tetragonal RbTl2CuCl5 (rubidium thallium copper chloride) (I4/mcm) by r2SCAN+rVV10 → magnetisation μ_0M 0.048 T, spin polarisation P(E_F) -86 %
triclinic TlAg2VCl6 (thallium silver vanadium chloride) (P1) by r2SCAN+U+rVV10 → magnetisation μ_0M 0.095 T
triclinic C16H22Ce2O14P4 (P-1) by r2SCAN+rVV10 → magnetisation μ_0M 0.040 T
cubic TiCrMnAl intermetallic (F-43m) by DFT-r2SCAN → magnetisation μ_0M 0.52 T, spin polarisation P(E_F) -89 %
cubic Ca6In2O (calcium indium oxide) (Fm-3m) by DFT-r2SCAN → magnetisation μ_0M 0.083 T, spin polarisation P(E_F) -53 %
EuRuRhGe2 (I-4m2) by DFT-r2SCAN → magnetisation μ_0M 0.87 T, spin polarisation P(E_F) 42 %
cubic Rb2KGdCl6 (rubidium potassium gadolinium chloride) (Fm-3m) by r2SCAN+rVV10 → magnetisation μ_0M 0.24 T
trigonal AcMgPuO6 (actinium magnesium plutonium oxide) (P312) by r2SCAN+U → magnetisation μ_0M 0.086 T
Eu3ThAl8 (R3m) by DFT-r2SCAN → magnetisation μ_0M 0.33 T, spin polarisation P(E_F) 4 %
V5Ni (Cmmm) by DFT-r2SCAN → magnetisation μ_0M 0.028 T, spin polarisation P(E_F) 8 %
hexagonal FeNb4Se8 (iron niobium selenide) (P63/mmc) by DFT-r2SCAN → magnetisation μ_0M 0.14 T, spin polarisation P(E_F) -4 %
Na2CeCrSe4 (P2/m) by DFT-r2SCAN → magnetisation μ_0M 0.24 T, spin polarisation P(E_F) 100 %
triclinic Ti6O11 (titanium oxide) (P-1) by r2SCAN+U → magnetisation μ_0M 0.030 T
Mn3Si (Fm-3m) by DFT-r2SCAN → magnetisation μ_0M 0.26 T, spin polarisation P(E_F) 100 %
monoclinic NaCu2F8 (sodium copper fluoride) (C2/m) by DFT-r2SCAN → magnetisation μ_0M 0.082 T, spin polarisation P(E_F) -94 %
monoclinic Na3Ca2TcO6 (sodium calcium technetium oxide) (C2/m) by DFT-r2SCAN → magnetisation μ_0M 0.15 T